Calculated properties

- Fe4As5Se3 in P1: r2SCAN net magnetic moment 0.19 μB/formula unit